DFT results

PW91 gives MoTaN [R3m] a calculated VBM–CBM gap of 0.0 eV.
r²SCAN predicts that NiSe [P63/mmc] (on the lattice of NiS) has a Debye temperature from elastic wave velocities of 302.6 K.
r²SCAN gives ZrSc [P-6m2] a volume per atom of 24 Å³ per atom.
LDA predicts that MgZnO2 [P-4m2] has a hole eff. mass (directional harmonic avg.) of 0.856 mₑ.
PBEsol gives NbTaSi [P3m1] a lowest optical phonon frequency at Γ (imaginary shown as negative) of 138.2 cm-1, a phonon resistivity ρph perpendicular to c at room temperature of 20.21 μΩ-cm, a c-axis electron-phonon resistivity at room temperature of 30.09 μΩ-cm, an e-ph coupling constant of 0.579 and a 300 K electron mean free path of 6.095 nm.
r2SCAN+rVV10 gives Hg2SO4 [P2/c] a calculated VBM–CBM gap of 2.4 eV.
r²SCAN predicts that LiNi2ZnH6 [P4/mmm] has a volume per atom of 7 Å³ per atom.
r²SCAN predicts that AlGd2BC2 [R-3m] has a highest magnetic moment on any atom of 6.94 μB, a Js of 0.00 T, an absolute value of the spin polarization at EF of 0.0 % and a FM stabilisation energy against the most favourable competing order of -4 meV per magnetic atom.
r²SCAN predicts that EuLaSi4 [I-4m2] has a highest magnetic moment on any atom of 6.75 μB, a Js of 0.63 T, an absolute value of the spin polarization at EF of 12 % and a FM stabilisation energy against the most favourable competing order of 1.9 meV per magnetic atom.
PBE predicts that Co2Fe2Y [I4/mmm] has a highest magnetic moment on any atom of 2.47 μB, a Js of 1.11 T, an absolute value of the spin polarization at EF of 29 % and a FM stabilisation energy against the most favourable competing order of 47 meV per magnetic atom.
r²SCAN gives RhGdH2 [P4/mmm] a volume per atom of 12 Å³ per atom.
r2SCAN, from the optical spectrum gives ordered Mg0.75Hg0.25 [P63/mmc] a plasma frequency of the Drude term of 6.36 eV.
r²SCAN predicts that Ni3Zn2TeO8 [R-3m] has a highest magnetic moment on any atom of 1.62 μB, a Js of 0.00 T and a FM stabilisation energy against the most favourable competing order of -7 meV per magnetic atom.
SevenNet-l3i5 (machine-learned potential) gives In2GaAlP3As [Cm] an enthalpy of mixing ΔH_mix from the R3m end members Ga3AlP3As and In3AlP3As of 13.31 meV per atom.
r²SCAN gives KPtSbO4 [Pnma] an E_form of -1.3 eV atom⁻¹.
r2SCAN+U gives RbFePdF6 [P42/mmc] a volume per atom of 16 Å³ per atom.
r²SCAN predicts that ordered GaSe0.75S0.25 [P3m1] has a calculated Kane energy EP of the lowest direct interband transition of 2.75 eV and a calculated absorption onset relative to the band gap of 0.64 eV.
r2SCAN+rVV10 gives AgTaCl7 [P21/m] an E_form of -1.3 eV atom⁻¹.
r2SCAN+rVV10 gives Cs2HgGeO4 [C2] a modulus of rigidity (G) of 16 GPa and an elastic modulus of 43 GPa.
PBE+D3(BJ) gives a sheet of CdMgCl4 [C2/m] (3 layers) a cleavage energy of 0.2 J/m².
r2SCAN+rVV10 predicts that Ca3CrS4 [Cmce] has a net spin moment of 0.5 μ_B/atom.
SevenNet-l3i5 (machine-learned potential) predicts that AlCuTe2 [R-3m] has a G_Hill of 22.32 GPa, a VRH-averaged elastic modulus E of 59.46 GPa, an elastic tensor component C11 of 101.7 GPa, an elastic tensor component C12 of 39.63 GPa, an elastic tensor component C13 of 39.92 GPa and an elastic tensor component C33 of 89.28 GPa.
GW (G0W0@PBE) predicts that perovskite KMgF3 [Pm-3m] has a calculated VBM–CBM gap of 11.4 eV.
r2SCAN+rVV10, harmonic predicts that ternary skutterudite Ge3Ir2Se3 [R-3] (element: Ge) has an RMS displacement of Ge along one axis at 298 K (r2SCAN+rVV10) of 0.071 Å.
r²SCAN gives Pb4Pd3NaCs [P6/mmm] a net spin moment of 0.0 μ_B/atom.
r2SCAN+rVV10 predicts that Na2Te2O5 [C2/c] has a density of 4.78 g/cc, a formation energy with respect to competing phases of -1 meV per atom and a cohesive energy of 3.88 eV atom⁻¹. In the lab, Na2Te2O5 (amorphous) shows a density of 4.2 g/cm³.
r²SCAN gives LaB2C2 [P4/mbm] a surface energy weighted by Wulff facet area fractions of 1.58 J/m², an area fraction of the dominant facet family in the Wulff shape of 47 %, an equilibrium crystal shape (ECS) flatness of 1.1, an elongation of the Wulff shape of 1, a sphericity of the equilibrium crystal shape of 0.95 and an energy of formation for a particle 5 nanometres in size of -0.380 eV atom⁻¹.
PBEsol gives Al2RhIr [P3m1] a N(E) within ~0.2 eV of EF of 0.696 states/eV per atom, a mean carrier speed at the Fermi energy of 4.487 10⁵ m/s, a G_Hill of 64.44 GPa, a VRH-averaged elastic modulus E of 172.4 GPa, an elastic tensor component C11 of 303.7 GPa and an elastic tensor component C12 of 112.0 GPa.
HSE06 gives LiTl2AlF6 [Fm-3m] a calculated smallest direct band-gap energy Eg,dir of 5.45 eV.
r²SCAN predicts that B2 CoTi has a density of 6.65 g/cc, a formation energy with respect to competing phases of -78 meV per atom, a cohesive energy of 5.11 eV atom⁻¹ and a density of states at the Fermi level of 0.58 per eV per atom.
r2SCAN, for the best-conducting or the mean polarisation gives BiPtSb [P213] an energy of the first plasmon for the polarisation of highest conductivity or averaged over polarisations of 16.51 eV.
r²SCAN gives Rh4BeAl3 [I4/mmm] a volume per atom of 13 Å³ per atom.